DFT results

HfZn$_3$Ga$_3$ in P4/mmm | r2SCAN meta-GGA | bulk modulus 93 GPa
Nb$_2$V$_3$Ga in R$\bar{3}$m | r2SCAN meta-GGA | bulk modulus 185 GPa
Ag$_2$InTe$_3$ in Cc | r2SCAN+rVV10 | bulk modulus 46 GPa
TaTiMo$_2$ in Cmmm | PET-OMat-S (machine-learned potential) | bulk modulus 191 GPa
Hf$_2$Zr$_4$Pt$_3$AuNi$_2$Al$_6$ in Cm | SevenNet-l3i5 (machine-learned potential) | bulk modulus 137 GPa
SrEuAu$_2$Zn$_4$Ge$_2$ in Amm2 | MACE-MPA-0 (machine-learned potential) | bulk modulus 65 GPa
Ru$_5$CuAl$_6$ in Immm | r2SCAN meta-GGA | bulk modulus 204 GPa
ordered Mg$_{0.25}$Zn$_{0.75}$O in Cm | r2SCAN meta-GGA | bulk modulus 143 GPa
Ti$_4$FeCo in Cmmm | r2SCAN meta-GGA | bulk modulus 134 GPa
MgCo2Sn in Fm-3m | r2SCAN meta-GGA | bulk modulus 99 GPa
MgCoPdO4 in Imma | r2SCAN+U | bulk modulus 161 GPa
Sc$_2$NiZn in P4/mmm | MACE-MPA-0 (machine-learned potential) | bulk modulus 81 GPa
Pt$_4$CuGa in C2/m | r2SCAN meta-GGA | bulk modulus 233 GPa
Mn3NiP2 in Pmc21 | r2SCAN meta-GGA | bulk modulus 98 GPa
MgGaAlSe$_4$ in I$\bar{4}$ | r2SCAN+rVV10 | bulk modulus 40 GPa
ZrCu2Zn in Fm-3m | r2SCAN meta-GGA | bulk modulus 137 GPa
Tm$_3$Ir in Pnma | r2SCAN meta-GGA | bulk modulus 72 GPa
CrNi$_3$As$_4$ in P2/m | r2SCAN meta-GGA | bulk modulus 129 GPa
La2MgIr2Al in Ibam | r2SCAN meta-GGA | bulk modulus 81 GPa
Sc$_5$ZrCo$_6$ in Cmmm | r2SCAN meta-GGA | bulk modulus 108 GPa
tetragonal copper manganese arsenide in P4/nmm | r2SCAN meta-GGA | bulk modulus 86 GPa
Ta$_2$Te$_3$ in C2/m | r2SCAN+rVV10 | bulk modulus 43 GPa
W6Al2GaC3 in Cm | SevenNet-0 (machine-learned potential) | bulk modulus 197 GPa
Rh$_7$Au in Fm$\bar{3}$m | PET-OMat-S (machine-learned potential) | bulk modulus 216 GPa